Calculated properties

[DFT (LDA)] CrFeAs2 in Pmc21: total magnetic moment per formula unit = 0.00 μB
[DFT-r2SCAN] rhombohedral LiSrBiMoO6 in R3, #146: net magnetic moment = 0.00 μB per formula unit
[DFT-r2SCAN] CsAg2TaTe4 in Ama2: magnetic moment = 0.00 μB/formula unit
[DFT-r2SCAN] monoclinic Co2P2O7 in P21/c, #14 (remark: not the ground state): net magnetic moment = 6.00 μB/formula unit
[r2SCAN+rVV10] orthorhombic LiBePO4 in Pnn2, #34: total spin moment = 0.00 μB/formula unit
[r2SCAN+D3(BJ)-ATM] tetragonal La2TiGaO6 in P4/mmm, #123 (remark: another spin order may be lower): magnetic moment = 0.80 μB per formula unit
[GAM] orthorhombic FeCo4Pt in Amm2, #38 (remark: another spin order may be lower): magnetic moment per formula unit = 10.39 μB
[PBE0] C1b MnNiSb: total spin moment = 4.07 μB per formula unit
[r2SCAN+rVV10] Al2CrSe4 in C2/m: net moment = 0.00 μB/formula unit
[r2SCAN+rVV10] MnRh2O5H in P-6m2 (remark: the magnetic order is undecided): net magnetic moment = 0.00 μB per formula unit
[DFT-PBEsol] tetragonal Fe3GaCd2 in P4/mmm, #123 (remark: another spin order may be lower): net magnetic moment = 6.82 μB/formula unit
[HSE06+D3] trigonal Bi2Hg5Si4F36 in P-3m1, #164: net magnetic moment = 0.00 μB/formula unit
[r2SCAN+rVV10] trigonal HgBiP in P3m1, #156: net moment per formula unit = 0.00 μB
[DFT-r2SCAN] hexagonal Rb2Zr6O6N3 in P63/mcm, #193: total magnetic moment = 0.00 μB per formula unit
[r2SCAN+U+rVV10] KVMoF6 in P4mm: net moment per formula unit = 0.00 μB
[r2SCAN+U] tetragonal Mg30FeSnO32 in P4/mmm, #123: total magnetic moment per formula unit = 0.00 Bohr magnetons